Task: estimate the SOGGA result for PtCo3Si8 [Pm-3m, no. 221] (remark: doubtful).
Answer: mixing energy relative to CoSi2 and PtSi2 in the Fm-3m structure 4.443 meV per atom